Calculated properties

La₃BeScS₇ in P6₃ was studied in r2SCAN shifted to the HSE06 gap, where its theoretical E_onset − E_g equals 0.06 eV, its direct-transition absorption onset at α = 10 × 10⁴ cm⁻¹ equals 3.50 eV, its direct optical absorption coefficient α at λ = 589 nm equals 1.8 per μm and its ideal solar cell efficiency for a 0.5 μm thick absorber with direct absorption only equals 19.2 %.

Within PBEsol, Re substituting for W in VWRhPt in Pmmm (1 in 8) is found to have a N(E) within ~0.4 eV of E_F of 0.639 states/eV per atom.

La₅PtAg₄ in P4/mmm was studied in r2SCAN, where its formation energy from the elements equals -0.44 eV per atom.

Within r2SCAN, BaGaAl in P4/nmm is found to have a maximum ρλ over the transport axes of 246 ×10⁻¹⁶ Ω m².

Within HSE06, TlOCl in Pmmn is found to have a theoretical band gap of 1.86 eV.

Within r2SCAN, RhPt₆Cu in P4/mmm is found to have an average interband dielectric loss factor ε″ over the 800–2500 nm band of 80.

Within r2SCAN, Zr₃Ni₇As₄ in C2/m is found to have a maximum ρλ over the transport axes of 38.2 ×10⁻¹⁶ Ω m².

Within r2SCAN, TiRu₂O₆ in P2₁2₁2 is found to have an incompressibility of 238 GPa.

Within r2SCAN and HSE06, Zn₃MnS₄ in P3m1 is found to have a k²_max (thickness-shear mode) of 0.8 %, a maximum clamped-film piezoelectric constant e_31,f of 0.20 C/m2 and a maximum harvesting FOM (e_31,f)²/(ε_0ε_r) of 0.58 GPa.

Within r2SCAN+rVV10, PtAl(110) on Cu(110), coincidence cell 3 is found to have a work of interfacial separation of 3.49 J m⁻², a shortest interfacial contact distance of 2.40 Å and a V_CPD of 0.339 eV.

Within r2SCAN+rVV10, the (100) surface of BaSrInNbO6 in F-43m is found to have a surface χ (semilocal DFT) of 1.18 eV and a surface ionisation energy I at the semilocal level of 5.30 eV.

Rb3USb3Se8 in R-3m was studied in HSE06, where its theoretical direct band gap equals 1.61 eV.